First-principles data

Within r2SCAN meta-GGA, ZrTiCS (P-6m2, No. 187) is found to have a unit cell volume (8 atoms) of 111.9 Å³ and a volume per atom of 13.99 Å³.